{"compound": "CdRh2O4", "space_group": "Fd-3m", "method": "the study of doping limits (r²SCAN, against HSE06's band edges)", "n-type doping limit (E_CBM − E_F) [eV]": 0.40, "p-type pinning energy relative to the VBM [eV]": -1.10}
{"compound": "CdIn4Sb4Se", "space_group": "#160", "method": "the study of doping limits (r²SCAN+rVV10, against HSE06's band edges)", "n-type doping limit (E_CBM − E_F) [eV]": -0.36, "p-type pinning energy relative to the VBM [eV]": -0.18}
{"compound": "Ti4SnO10", "space_group": "#2", "method": "the study of doping limits (r²SCAN, against HSE06's band edges)", "n-type doping limit (E_CBM − E_F) [eV]": 0.17, "p-type pinning energy relative to the VBM [eV]": 1.53}
{"compound": "Zn2GeSiN4", "space_group": "#4", "method": "the study of doping limits (r²SCAN+rVV10, against HSE06's band edges)", "n-type doping limit (E_CBM − E_F) [eV]": 0.58, "p-type pinning energy relative to the VBM [eV]": 1.47}
{"compound": "Bi3InS6", "space_group": "#11", "method": "the study of doping limits (r²SCAN+rVV10, against HSE06's band edges)", "n-type doping limit (E_CBM − E_F) [eV]": 0.35}
{"compound": "NdBiAl2O6", "space_group": "#44", "method": "the study of doping limits (r²SCAN, against HSE06's band edges)", "n-type doping limit (E_CBM − E_F) [eV]": 1.54}
{"compound": "ZrGeO4", "space_group": "P-421m", "method": "the study of doping limits (r²SCAN, against HSE06's band edges)", "n-type doping limit (E_CBM − E_F) [eV]": 1.40}